DFT results

When inverse spinel magnesium thioindate (space group Imma, no. 74) is calculated with HSEsol, the unit cell volume is 604.8 Å³ and the number of atoms in the cell is 28.
We ran r2SCAN+rVV10 on MoCr₂InB₄ (space group Pmmm, no. 47) and found that its volume of the conventional unit cell (8 atoms) is 79.33 Å³.
When GeSi3C3Sn (space group Pmm2) is calculated with GGA-PBE, the cell volume V is 110.6 Å³ and the number of atoms in the cell is 8.
We ran r²SCAN on SiAs2O5 (space group Cmc21) and found that its unit cell volume is 511.4 Å³, its number of atoms in the cell is 32 and its volume per atom is 15.98 Å³.
We ran r2SCAN+rVV10 on Au₆AlP₃ (space group P1̄, no. 2) and found that its cell volume is 1458 Å³ and its number of formula units Z is 8.
We ran GGA-PBEsol on Ti₄Ta₃VMn₂ (space group Amm2, no. 38) and found that its volume of the unit cell is 300.1 Å³ and its number of atoms in the cell is 20.
When LuReNiAl (space group F-43m) is calculated with GGA-PBEsol, the conventional cell volume (Z = 4) is 246.4 Å³.
We ran optPBE-vdW on Y₂Sc₃N₅ (space group R3m, no. 160) and found that its volume of the conventional unit cell (hexagonal axes) is 485.8 Å³, its number of atoms in the cell is 30 and its volume per atom is 16.19 Å³.
When VCr₃Si₄ (space group R3, no. 146) is calculated with LDA, the unit cell volume (hexagonal axes) is 283.3 Å³, the number of formula units Z is 3 and the volume per atom is 11.81 Å³.
When calcium metagermanate (space group R3̄c, no. 167) is calculated with r²SCAN, the unit cell volume (hexagonal axes) is 310.8 Å³, the number of atoms in the cell is 30 and the volume per atom is 10.36 Å³.
When Ag2HgSiO4 (space group Pmn21) is calculated with r²SCAN, the unit cell volume is 228.6 Å³ and the number of atoms in the cell is 16.
When Ga₂Al₃Sb₅ (space group I4̄m2, no. 119) is calculated with PET-MAD-S 1.6 (machine-learned potential), the cell volume V (20 atoms) is 585.8 Å³ and the volume per atom is 29.29 Å³.
We ran PET-OMat-S (machine-learned potential) on Sc₅PBi₄ (space group Immm, no. 71) and found that its volume of the unit cell (20 atoms) is 512.5 Å³.
When Nb6InBi (space group Pm-3) is calculated with r²SCAN, the volume of the unit cell (Z = 1) is 151.8 Å³.
We ran r2SCAN+rVV10 on BiSbTe3 (space group P2/m) and found that its unit-cell volume is 340.0 Å³ and its number of formula units Z is 2.
When TaSeS (space group P3m1, no. 156) is calculated with r²SCAN, the unit-cell volume is 65.37 Å³ and the number of formula units Z is 1.
We ran r²SCAN on bismuthyl fluoride (space group R3̄m, no. 166) and found that its unit cell volume (hexagonal axes) is 278.6 Å³, its number of atoms in the cell is 18 and its volume per atom is 15.48 Å³.
We ran r2SCAN+rVV10 on Cs₂Cd₃S₄ (space group P4₂/mcm, no. 132) and found that its unit cell volume (Z = 2) is 518.6 Å³ and its volume per atom is 28.81 Å³.
When Mg₃ZnO₄ (space group Pm3̄m, no. 221) is calculated with r2SCAN+D4, the conventional cell volume is 74.70 Å³ and the number of formula units Z is 1.
We ran r²SCAN on SiHfCN (space group Cm) and found that its cell volume (Z = 4) is 176.3 Å³ and its volume per atom is 11.02 Å³.
We ran r²SCAN on TaNbRh₆ (space group P4/mmm, no. 123) and found that its cell volume (8 atoms) is 115.8 Å³.
When CdHg₃Te₄ (space group P4̄3m, no. 215) is calculated with r²SCAN, the unit-cell volume is 283.7 Å³, the number of atoms in the cell is 8 and the volume per atom is 35.46 Å³.
When BiFeO3 (space group R3m) is calculated with revTPSS, the volume of the unit cell (hexagonal axes, 15 atoms) is 191.6 Å³.
We ran r²SCAN on filled skutterudite SrFe₄Sb₁₂ and found that its cell volume V (Z = 2) is 784.7 Å³.
When monoclinic RhBi₂ is calculated with r2SCAN+rVV10, the unit cell volume is 292.8 Å³ and the number of formula units Z is 4.
When Rh₅Te (space group P4/nmm, no. 129) is calculated with GGA-PBE, the cell volume (12 atoms) is 214.8 Å³ and the volume per atom is 17.90 Å³.
We ran EAM (force field) on Fe₇Co (space group Im3̄m, no. 229) and found that its unit cell volume is 186.3 Å³ and its number of atoms in the cell is 16.
When Na₂Be₅Zn₃P₆ (space group Cm, no. 8) is calculated with MACE-MPA-0 (machine-learned potential), the volume of the unit cell (Z = 2) is 516.9 Å³.
When Be₂Si₂P₃As (space group C2, no. 5) is calculated with PET-OMat-S+D3(BJ) (machine-learned potential), the cell volume V (16 atoms) is 268.8 Å³.
We ran r2SCAN+rVV10 on Na₂MnGeO₄ (space group Pc, no. 7) and found that its volume of the conventional unit cell is 217.9 Å³ and its number of atoms in the cell is 16.
When Gd₂YbMg₂ (space group I4/mmm, no. 139) is calculated with GGA-PBE, the unit cell volume (10 atoms) is 295.1 Å³.
When NiGaSn (space group F4̄3m, no. 216) is calculated with r²SCAN, the volume of the unit cell is 206.4 Å³ and the number of formula units Z is 4.